Mg2TaN3 in C2/c, electrons by r2SCAN + spin-orbit coupling → S at carrier concentration 1e+18 cm⁻³ and T = 900 K -658 μV/K, S at carrier concentration 1e+19 cm⁻³ and T = 900 K -460 μV/K, S at carrier concentration 1e+20 cm⁻³ and T = 900 K -266 μV/K, S at carrier concentration 1e+21 cm⁻³ and T = 900 K -101 μV/K
BaSr2ZrO5 in Immm, holes by r2SCAN + spin-orbit coupling → S at carrier concentration 1e+18 cm⁻³ and T = 900 K 853 μV/K, S at carrier concentration 1e+19 cm⁻³ and T = 900 K 654 μV/K, S at carrier concentration 1e+20 cm⁻³ and T = 900 K 456 μV/K, S at carrier concentration 1e+21 cm⁻³ and T = 900 K 257 μV/K
Ge8Te7Se in R3m, electrons by r2SCAN + spin-orbit coupling (remark: The undoped crystal's own electrons and holes change the coefficient by 10 μV/K or more up to 10¹⁹ per cm³ at 600 K and up to 10¹⁹ at 900 K, and the second set's often at heavier doping and lower temperature too. Those values, of which some even have their sign reversed, hang on the gap, and on giving electrons and holes the same relaxation time. r2SCAN usually makes a gap too narrow. HSE06 gives these bands a gap of 0.52 eV) → S at carrier concentration 1e+18 cm⁻³ and T = 900 K 75 μV/K, S at carrier concentration 1e+19 cm⁻³ and T = 900 K -129 μV/K, S at carrier concentration 1e+20 cm⁻³ and T = 900 K -249 μV/K, S at carrier concentration 1e+21 cm⁻³ and T = 900 K -156 μV/K
rhombohedral ordered Ba$_{0.5}$Sr$_{0.5}$O in R$\bar{3}$m, hole carriers by r2SCAN + spin-orbit coupling → S at carrier concentration 1e+18 cm⁻³ and T = 900 K 938 μV/K, S at carrier concentration 1e+19 cm⁻³ and T = 900 K 739 μV/K, S at carrier concentration 1e+20 cm⁻³ and T = 900 K 541 μV/K, S at carrier concentration 1e+21 cm⁻³ and T = 900 K 345 μV/K
MgHgSe2 in Pmn21, holes by r2SCAN + spin-orbit coupling (remark: The undoped crystal's own electrons and holes change the coefficient by 10 μV/K or more up to 10¹⁸ per cm³ at 900 K, and the second set's often at heavier doping and lower temperature too. Those values hang on the gap, and on giving electrons and holes the same relaxation time. r2SCAN usually makes a gap too narrow. HSE06 gives these bands a gap of 1.31 eV) → S at carrier concentration 1e+18 cm⁻³ and T = 900 K 529 μV/K, S at carrier concentration 1e+19 cm⁻³ and T = 900 K 440 μV/K, S at carrier concentration 1e+20 cm⁻³ and T = 900 K 247 μV/K, S at carrier concentration 1e+21 cm⁻³ and T = 900 K 99 μV/K
monoclinic BaVO$_2$(PO$_4$) in P2$_1$/c, hole carriers by HSE06 + spin-orbit coupling → S at carrier concentration 1e+18 cm⁻³ and T = 900 K 804 μV/K, S at carrier concentration 1e+19 cm⁻³ and T = 900 K 606 μV/K, S at carrier concentration 1e+20 cm⁻³ and T = 900 K 408 μV/K, S at carrier concentration 1e+21 cm⁻³ and T = 900 K 215 μV/K
orthorhombic MgZnSnO$_4$ in Imma, hole carriers by r2SCAN + spin-orbit coupling → S at carrier concentration 1e+18 cm⁻³ and T = 900 K 881 μV/K, S at carrier concentration 1e+19 cm⁻³ and T = 900 K 683 μV/K, S at carrier concentration 1e+20 cm⁻³ and T = 900 K 485 μV/K, S at carrier concentration 1e+21 cm⁻³ and T = 900 K 290 μV/K
rhombohedral ZnInAsSe in R3m, hole carriers by HSE06 + spin-orbit coupling → S at carrier concentration 1e+18 cm⁻³ and T = 900 K 568 μV/K, S at carrier concentration 1e+19 cm⁻³ and T = 900 K 386 μV/K, S at carrier concentration 1e+20 cm⁻³ and T = 900 K 213 μV/K, S at carrier concentration 1e+21 cm⁻³ and T = 900 K 90 μV/K
ZnInGaSe2S2 in P1, electrons by HSE06 + spin-orbit coupling → S at carrier concentration 1e+18 cm⁻³ and T = 900 K -437 μV/K, S at carrier concentration 1e+19 cm⁻³ and T = 900 K -245 μV/K, S at carrier concentration 1e+20 cm⁻³ and T = 900 K -94 μV/K
Sr-celsian (SrAl$_2$Si$_2$O$_8$) in C2/c, hole carriers by HSE06 + spin-orbit coupling (remark: The holes are so heavy that they may hop rather than move in bands, which the calculation assumes) → S at carrier concentration 1e+18 cm⁻³ and T = 900 K 822 μV/K, S at carrier concentration 1e+19 cm⁻³ and T = 900 K 624 μV/K, S at carrier concentration 1e+20 cm⁻³ and T = 900 K 425 μV/K, S at carrier concentration 1e+21 cm⁻³ and T = 900 K 230 μV/K
AuAlTe in C2/m, electrons by HSE06 + spin-orbit coupling → S at carrier concentration 1e+18 cm⁻³ and T = 900 K -16 μV/K, S at carrier concentration 1e+19 cm⁻³ and T = 900 K -17 μV/K, S at carrier concentration 1e+20 cm⁻³ and T = 900 K -28 μV/K, S at carrier concentration 1e+21 cm⁻³ and T = 900 K -68 μV/K
cubic Ca$_6$Ge$_2$O in Fm$\bar{3}$m, CB electrons by HSE06 + spin-orbit coupling → S at carrier concentration 1e+18 cm⁻³ and T = 900 K -398 μV/K, S at carrier concentration 1e+19 cm⁻³ and T = 900 K -332 μV/K, S at carrier concentration 1e+20 cm⁻³ and T = 900 K -163 μV/K, S at carrier concentration 1e+21 cm⁻³ and T = 900 K -102 μV/K
rhombohedral Ba$_6$Y$_2$W$_3$O$_{18}$ in R$\bar{3}$m, hole carriers by HSE06 + spin-orbit coupling → S at carrier concentration 1e+18 cm⁻³ and T = 900 K 858 μV/K, S at carrier concentration 1e+19 cm⁻³ and T = 900 K 660 μV/K, S at carrier concentration 1e+20 cm⁻³ and T = 900 K 461 μV/K, S at carrier concentration 1e+21 cm⁻³ and T = 900 K 262 μV/K
hexagonal Ca$_3$Rh(CN)$_3$ in P6$_3$/m, hole carriers by r2SCAN + spin-orbit coupling (remark: The undoped crystal's own electrons and holes change the coefficient by 10 μV/K or more up to 10¹⁸ per cm³ at 600 K and up to 10¹⁹ at 900 K, and the second set's often at heavier doping and lower temperature too. Those values, of which some even have their sign reversed, hang on the gap, and on giving electrons and holes the same relaxation time. r2SCAN usually makes a gap too narrow. HSE06 gives these bands a gap of 1.29 eV) → S at carrier concentration 1e+18 cm⁻³ and T = 900 K -309 μV/K, S at carrier concentration 1e+19 cm⁻³ and T = 900 K 241 μV/K, S at carrier concentration 1e+20 cm⁻³ and T = 900 K 415 μV/K, S at carrier concentration 1e+21 cm⁻³ and T = 900 K 218 μV/K
MgWO4 in P2/c, holes by r2SCAN + spin-orbit coupling → S at carrier concentration 1e+18 cm⁻³ and T = 900 K 824 μV/K, S at carrier concentration 1e+19 cm⁻³ and T = 900 K 625 μV/K, S at carrier concentration 1e+20 cm⁻³ and T = 900 K 428 μV/K, S at carrier concentration 1e+21 cm⁻³ and T = 900 K 240 μV/K
rhombohedral ordered Sn$_{0.5}$Ge$_{0.5}$Te in R3m, CB electrons by HSE06 + spin-orbit coupling → S at carrier concentration 1e+18 cm⁻³ and T = 900 K -96 μV/K, S at carrier concentration 1e+19 cm⁻³ and T = 900 K -116 μV/K, S at carrier concentration 1e+20 cm⁻³ and T = 900 K -200 μV/K, S at carrier concentration 1e+21 cm⁻³ and T = 900 K -104 μV/K
orthorhombic Ca$_2$LaTaN$_4$ in Pmn2$_1$, hole carriers by r2SCAN + spin-orbit coupling → S at carrier concentration 1e+18 cm⁻³ and T = 900 K 782 μV/K, S at carrier concentration 1e+19 cm⁻³ and T = 900 K 584 μV/K, S at carrier concentration 1e+20 cm⁻³ and T = 900 K 387 μV/K, S at carrier concentration 1e+21 cm⁻³ and T = 900 K 198 μV/K
triclinic Ba$_3$Sb$_2$O$_6$ in P$\bar{1}$, hole carriers by HSE06 + spin-orbit coupling (remark: The holes are so heavy that they may hop rather than move in bands, which the calculation assumes) → S at carrier concentration 1e+18 cm⁻³ and T = 900 K 701 μV/K, S at carrier concentration 1e+19 cm⁻³ and T = 900 K 503 μV/K, S at carrier concentration 1e+20 cm⁻³ and T = 900 K 303 μV/K, S at carrier concentration 1e+21 cm⁻³ and T = 900 K 89 μV/K
triclinic BiGeF$_5$ in P1, hole carriers by HSE06 + spin-orbit coupling → S at carrier concentration 1e+18 cm⁻³ and T = 900 K 798 μV/K, S at carrier concentration 1e+19 cm⁻³ and T = 900 K 600 μV/K, S at carrier concentration 1e+20 cm⁻³ and T = 900 K 401 μV/K, S at carrier concentration 1e+21 cm⁻³ and T = 900 K 204 μV/K
rhombohedral K$_3$Ag$_3$As$_2$ in R$\bar{3}$m, hole carriers by r2SCAN + spin-orbit coupling → S at carrier concentration 1e+18 cm⁻³ and T = 900 K 704 μV/K, S at carrier concentration 1e+19 cm⁻³ and T = 900 K 514 μV/K, S at carrier concentration 1e+20 cm⁻³ and T = 900 K 324 μV/K, S at carrier concentration 1e+21 cm⁻³ and T = 900 K 165 μV/K
monoclinic Ca$_3$WO$_6$ in C2/m, CB electrons by HSE06 + spin-orbit coupling → S at carrier concentration 1e+18 cm⁻³ and T = 900 K -760 μV/K, S at carrier concentration 1e+19 cm⁻³ and T = 900 K -562 μV/K, S at carrier concentration 1e+20 cm⁻³ and T = 900 K -364 μV/K, S at carrier concentration 1e+21 cm⁻³ and T = 900 K -174 μV/K
Y4AgBiS8 in R3m, holes by HSE06 + spin-orbit coupling → S at carrier concentration 1e+18 cm⁻³ and T = 900 K 679 μV/K, S at carrier concentration 1e+19 cm⁻³ and T = 900 K 481 μV/K, S at carrier concentration 1e+20 cm⁻³ and T = 900 K 283 μV/K, S at carrier concentration 1e+21 cm⁻³ and T = 900 K 91 μV/K
orthorhombic BaSrMgAs$_2$ in Cmc2$_1$, CB electrons by r2SCAN + spin-orbit coupling → S at carrier concentration 1e+18 cm⁻³ and T = 900 K -553 μV/K, S at carrier concentration 1e+19 cm⁻³ and T = 900 K -358 μV/K, S at carrier concentration 1e+20 cm⁻³ and T = 900 K -179 μV/K, S at carrier concentration 1e+21 cm⁻³ and T = 900 K -89 μV/K
orthorhombic In$_2$SiF$_6$ in Fmmm, CB electrons by r2SCAN + spin-orbit coupling → S at carrier concentration 1e+18 cm⁻³ and T = 900 K -676 μV/K, S at carrier concentration 1e+19 cm⁻³ and T = 900 K -478 μV/K, S at carrier concentration 1e+20 cm⁻³ and T = 900 K -284 μV/K, S at carrier concentration 1e+21 cm⁻³ and T = 900 K -122 μV/K
orthorhombic Ga$_2$GeO$_5$ in Pnnm, CB electrons by r2SCAN + spin-orbit coupling → S at carrier concentration 1e+18 cm⁻³ and T = 900 K -490 μV/K, S at carrier concentration 1e+19 cm⁻³ and T = 900 K -294 μV/K, S at carrier concentration 1e+20 cm⁻³ and T = 900 K -122 μV/K
monoclinic Ag$_2$HgGeTeSe$_3$ in Cm, CB electrons by r2SCAN + spin-orbit coupling (remark: The undoped crystal's own electrons and holes change the coefficient by 10 μV/K or more up to 10¹⁸ per cm³ at 300 K, up to 10¹⁹ at 600 K and up to 10¹⁹ at 900 K, and the second set's often at heavier doping and lower temperature too. Those values hang on the gap, and on giving electrons and holes the same relaxation time. r2SCAN usually makes a gap too narrow. HSE06 gives these bands a gap of 0.35 eV) → S at carrier concentration 1e+18 cm⁻³ and T = 900 K -54 μV/K, S at carrier concentration 1e+19 cm⁻³ and T = 900 K -79 μV/K, S at carrier concentration 1e+20 cm⁻³ and T = 900 K -124 μV/K
trigonal ZrSeS in P3m1, hole carriers by r2SCAN + spin-orbit coupling (remark: The undoped crystal's own electrons and holes change the coefficient by 10 μV/K or more up to 10¹⁹ per cm³ at 900 K, and the second set's often at heavier doping and lower temperature too. Those values hang on the gap, and on giving electrons and holes the same relaxation time. r2SCAN usually makes a gap too narrow. HSE06 gives these bands a gap of 1.19 eV) → S at carrier concentration 1e+18 cm⁻³ and T = 900 K 179 μV/K, S at carrier concentration 1e+19 cm⁻³ and T = 900 K 450 μV/K, S at carrier concentration 1e+20 cm⁻³ and T = 900 K 285 μV/K, S at carrier concentration 1e+21 cm⁻³ and T = 900 K 122 μV/K
orthorhombic LiBa$_2$Si$_3$ in Fddd, hole carriers by HSE06 + spin-orbit coupling → S at carrier concentration 1e+20 cm⁻³ and T = 900 K 146 μV/K, S at carrier concentration 1e+21 cm⁻³ and T = 900 K 103 μV/K
HgCd4Se5 in R3m, holes by HSE06 + spin-orbit coupling → S at carrier concentration 1e+18 cm⁻³ and T = 900 K 537 μV/K, S at carrier concentration 1e+19 cm⁻³ and T = 900 K 414 μV/K, S at carrier concentration 1e+20 cm⁻³ and T = 900 K 230 μV/K, S at carrier concentration 1e+21 cm⁻³ and T = 900 K 102 μV/K
tetragonal GaTiSbO$_6$ in P4$_2$nm, CB electrons by HSE06 + spin-orbit coupling → S at carrier concentration 1e+18 cm⁻³ and T = 900 K -674 μV/K, S at carrier concentration 1e+19 cm⁻³ and T = 900 K -477 μV/K, S at carrier concentration 1e+20 cm⁻³ and T = 900 K -284 μV/K, S at carrier concentration 1e+21 cm⁻³ and T = 900 K -127 μV/K
trigonal BaBiNbO6 in P-31c, conduction-band electrons by r2SCAN + spin-orbit coupling → S at carrier concentration 1e+18 cm⁻³ and T = 900 K -652 μV/K, S at carrier concentration 1e+19 cm⁻³ and T = 900 K -453 μV/K, S at carrier concentration 1e+20 cm⁻³ and T = 900 K -257 μV/K, S at carrier concentration 1e+21 cm⁻³ and T = 900 K -75 μV/K
pyrochlore Y$_2$Ti$_2$O$_7$, CB electrons by HSE06 + spin-orbit coupling → S at carrier concentration 1e+18 cm⁻³ and T = 900 K -793 μV/K, S at carrier concentration 1e+19 cm⁻³ and T = 900 K -595 μV/K, S at carrier concentration 1e+20 cm⁻³ and T = 900 K -399 μV/K, S at carrier concentration 1e+21 cm⁻³ and T = 900 K -222 μV/K